Computed values

## CsTiPS5 [P-1, #2]
r2SCAN+rVV10 results
energy above the ground-state hull: 0.0 meV atom⁻¹
cohesive energy: 4.19 eV/atom
volumetric mass density: 2.94 g cm⁻³

## Ba(OH)Br·2H2O [P4/nmm]
r2SCAN+rVV10 results
energy above the ground-state hull: 0.0 meV atom⁻¹
cohesive energy: 3.96 eV/atom
volumetric mass density: 3.75 g cm⁻³

## Na4CrO5 [I4, #79]
r2SCAN results
energy above the ground-state hull: 34 meV atom⁻¹
cohesive energy: 4.02 eV/atom
volumetric mass density: 3.13 g cm⁻³

## Rb5Se3 [I4/m, #87]
r2SCAN+rVV10 results
energy above the ground-state hull: 0.0 meV atom⁻¹
cohesive energy: 2.77 eV/atom
volumetric mass density: 3.93 g cm⁻³

## W2(HPO4)3(PO4) [P1]
r2SCAN+U results
energy above the ground-state hull: 23 meV atom⁻¹
volumetric mass density: 4.35 g cm⁻³

## CsKSnTe2Se [P-1, #2]
r2SCAN+rVV10 results
energy above the ground-state hull: 19 meV atom⁻¹
cohesive energy: 3.07 eV/atom
volumetric mass density: 4.31 g cm⁻³
heat of formation with spin-orbit effects included: -0.917 eV/atom

## Rb2MnZrSe4 [Fddd]
r2SCAN+rVV10 results
energy above the ground-state hull: 78 meV atom⁻¹
cohesive energy: 4.10 eV/atom
volumetric mass density: 3.95 g cm⁻³

## IrPS [P21/c, #14]
r2SCAN results
energy above the ground-state hull: 41 meV atom⁻¹
cohesive energy: 5.33 eV/atom
volumetric mass density: 9.03 g cm⁻³
heat of formation with spin-orbit effects included: -0.835 eV/atom
experiment: IrPS (pyrite type): density = 9.4 g/cm³ (298 K, X-ray density)

## La3GeS6 [Cmc21, #36]
r2SCAN+rVV10 results
energy above the ground-state hull: 98 meV atom⁻¹
cohesive energy: 5.45 eV/atom
volumetric mass density: 4.29 g cm⁻³

## Ce2AlTaN5 [Cmc21, #36]
r2SCAN results
energy above the ground-state hull: 67 meV atom⁻¹
cohesive energy: 6.36 eV/atom
volumetric mass density: 8.30 g cm⁻³
heat of formation with spin-orbit effects included: -1.538 eV/atom

## Li2GeS3 [Cmc21]
r2SCAN results
energy above the ground-state hull: 0.0 meV atom⁻¹
cohesive energy: 3.68 eV/atom
volumetric mass density: 2.47 g cm⁻³

## RbAgRhF6 [P312]
r2SCAN results
energy above the ground-state hull: 34 meV atom⁻¹
cohesive energy: 3.56 eV/atom
volumetric mass density: 4.00 g cm⁻³

## C4H10N2O10Zn [C2/c]
r2SCAN+rVV10 results
energy above the ground-state hull: 477 meV atom⁻¹
cohesive energy: 4.09 eV/atom
volumetric mass density: 2.19 g cm⁻³

## MgTiI4 [P2/m]
r2SCAN+U+rVV10 results
energy above the ground-state hull: 0.0 meV atom⁻¹
volumetric mass density: 4.64 g cm⁻³
heat of formation with spin-orbit effects included: -1.103 eV/atom

## Sr2TcO4 [I4/mmm, #139]
r2SCAN results
energy above the ground-state hull: 0.0 meV atom⁻¹
cohesive energy: 5.65 eV/atom
volumetric mass density: 5.73 g cm⁻³

## Tl3CoCl5 [I4/mcm]
r2SCAN+U+rVV10 results
energy above the ground-state hull: 3 meV atom⁻¹
volumetric mass density: 5.75 g cm⁻³
heat of formation with spin-orbit effects included: -1.072 eV/atom

## Y2Pd2O5 [P42/m, #84]
r2SCAN results
energy above the ground-state hull: 3 meV atom⁻¹
cohesive energy: 5.82 eV/atom
volumetric mass density: 6.97 g cm⁻³

## ZnMnO(AsO4) [Pnma, #62]
r2SCAN+U results
energy above the ground-state hull: 26 meV atom⁻¹
volumetric mass density: 4.50 g cm⁻³

## RaPb3Cl8 [Pm-3m]
r2SCAN+rVV10 results
energy above the ground-state hull: 44 meV atom⁻¹
cohesive energy: 3.59 eV/atom
volumetric mass density: 5.27 g cm⁻³
heat of formation with spin-orbit effects included: -1.712 eV/atom

## C5H10ClNO [P212121]
r2SCAN+rVV10 results
energy above the ground-state hull: 140 meV atom⁻¹
cohesive energy: 4.28 eV/atom
volumetric mass density: 1.38 g cm⁻³

## Cu3Co4ZrO12 [Im-3]
r2SCAN+U results
remark: One compound that might be among its lowest competing phases, Cu5Co19O32 (structure by analogy, space group R3m, with 56 atoms in its primitive cell), went uncalculated, so the energy above the hull may be too low
energy above the ground-state hull: 77 meV atom⁻¹

## V4O3F9 [P1, #1]
r2SCAN+U results
energy above the ground-state hull: 1 meV atom⁻¹
volumetric mass density: 3.49 g cm⁻³

## AuAsF6 [F-43m, #216]
r2SCAN results
energy above the ground-state hull: 83 meV atom⁻¹
cohesive energy: 3.23 eV/atom
volumetric mass density: 5.36 g cm⁻³
heat of formation with spin-orbit effects included: -1.767 eV/atom

## Sr3CaCl4F4 [P4mm, #99]
r2SCAN results
energy above the ground-state hull: 8 meV atom⁻¹
cohesive energy: 4.93 eV/atom
volumetric mass density: 3.77 g cm⁻³

## Zn5Al2S8 [I-4m2, #119]
r2SCAN results
energy above the ground-state hull: 28 meV atom⁻¹
cohesive energy: 3.60 eV/atom
volumetric mass density: 3.52 g cm⁻³

## BaAl2Ge2O8 [P21/c, #14]
r2SCAN results
energy above the ground-state hull: 0.0 meV atom⁻¹
cohesive energy: 5.74 eV/atom
volumetric mass density: 3.88 g cm⁻³

## Na8OBr3Cl3 [R-3m]
r2SCAN+rVV10 results
energy above the ground-state hull: 40 meV atom⁻¹
cohesive energy: 3.18 eV/atom
volumetric mass density: 2.49 g cm⁻³

## LiCrMo2O8 [P-1, #2]
r2SCAN+U results
energy above the ground-state hull: 0.0 meV atom⁻¹
volumetric mass density: 4.03 g cm⁻³

## Sr2CdIrO6 [P21/c, #14]
r2SCAN results
energy above the ground-state hull: 0.0 meV atom⁻¹
cohesive energy: 4.82 eV/atom
volumetric mass density: 7.05 g cm⁻³
heat of formation with spin-orbit effects included: -1.941 eV/atom

## Ti3SnO7 [P21/m, #11]
r2SCAN results
energy above the ground-state hull: 36 meV atom⁻¹
cohesive energy: 6.32 eV/atom
volumetric mass density: 4.71 g cm⁻³
heat of formation with spin-orbit effects included: -2.938 eV/atom

## BaCa2Ti2H14 [I4/mmm]
r2SCAN results
energy above the ground-state hull: 0.0 meV atom⁻¹
cohesive energy: 3.12 eV/atom
volumetric mass density: 2.96 g cm⁻³

## RbLuNiO3 [Cmcm]
r2SCAN+U results
energy above the ground-state hull: 134 meV atom⁻¹
volumetric mass density: 6.18 g cm⁻³